First-principles data

compound; symmetry; theory; result
SrPtSb-type BaPtAs; -; r2SCAN+rVV10; "energy above hull 23 meV/atom; cohesive energy 4.93 eV/atom; states at Fermi level 0.55 per eV per atom; unenhanced Sommerfeld coefficient 3.90 mJ/(mol K²); density 8.79 g/cm³; formation energy with spin-orbit coupling -1.098 eV/atom"
silicon monotelluride (SiTe); P3̄m1, no. 164; r2SCAN+rVV10; "energy above hull 133 meV/atom; cohesive energy 3.61 eV/atom; states at Fermi level 0.07 per eV per atom; unenhanced Sommerfeld coefficient 0.34 mJ/(mol K²); density 5.02 g/cm³; formation energy with spin-orbit coupling 0.059 eV/atom"
Sr₃Fe₂NbO₉; P3̄m1, no. 164; r2SCAN+U; "energy above hull 13 meV/atom; states at Fermi level 0.08 per eV per atom; unenhanced Sommerfeld coefficient 3.0 mJ/(mol K²); density 5.55 g/cm³"
CaNi₁₂P₆; R3̄m, no. 166; DFT-r2SCAN; "energy above hull 98 meV/atom; cohesive energy 4.64 eV/atom; states at Fermi level 0.61 per eV per atom; unenhanced Sommerfeld coefficient 27.4 mJ/(mol K²); density 6.48 g/cm³"
MgIn2Ga; P4/mmm; DFT-r2SCAN; "energy above hull 74 meV/atom; cohesive energy 2.37 eV/atom; states at Fermi level 0.33 per eV per atom; unenhanced Sommerfeld coefficient 3.12 mJ/(mol K²); density 6.04 g/cm³"
Y4SnN3; P63/mmc; DFT-r2SCAN; "energy above hull 35 meV/atom; cohesive energy 5.91 eV/atom; states at Fermi level 0.16 per eV per atom; unenhanced Sommerfeld coefficient 3.04 mJ/(mol K²); density 6.08 g/cm³; formation energy with spin-orbit coupling -1.648 eV/atom"
Pd₇Al₂Sn; I4/mmm, no. 139; DFT-r2SCAN; "energy above hull 92 meV/atom; cohesive energy 4.52 eV/atom; states at Fermi level 0.26 per eV per atom; unenhanced Sommerfeld coefficient 6.2 mJ/(mol K²); density 9.50 g/cm³; formation energy with spin-orbit coupling -0.599 eV/atom"
ordered Cd₀.₅Zn₀.₅Se; R3m, no. 160; r2SCAN+rVV10; "vibrational entropy (50 K) 13.6 J/(mol K); vibrational entropy (100 K) 32.6 J/(mol K); vibrational entropy (200 K) 61.0 J/(mol K); vibrational entropy (298 K) 79.6 J/(mol K); vibrational entropy (600 K) 113.8 J/(mol K); vibrational entropy (1000 K) 139.0 J/(mol K)"
Rb₂Au₂NpTe₄; C2/m, no. 12; r2SCAN+rVV10; "cohesive energy 3.55 eV/atom; states at Fermi level 0.31 per eV per atom; unenhanced Sommerfeld coefficient 6.48 mJ/(mol K²); density 7.16 g/cm³; formation energy with spin-orbit coupling -0.856 eV/atom"
Sc3Ru2Zn; P4/mmm; DFT-r2SCAN; "energy above hull 1 meV/atom; cohesive energy 4.93 eV/atom; states at Fermi level 0.63 per eV per atom; unenhanced Sommerfeld coefficient 8.88 mJ/(mol K²); density 6.52 g/cm³"
Rb₂AgCdBr₅; Cmc2₁, no. 36; r2SCAN+rVV10; "vibrational entropy (50 K) 108.0 J/(mol K); vibrational entropy (100 K) 225.0 J/(mol K); vibrational entropy (200 K) 368.1 J/(mol K); vibrational entropy (298 K) 455.4 J/(mol K); vibrational entropy (600 K) 611.1 J/(mol K); vibrational entropy (1000 K) 725.4 J/(mol K)"
K2NiF4-type Sr₂CrO₄; -; PBEsol+DMFT; electronic heat capacity coefficient γ 45.605 mJ/(mol K²)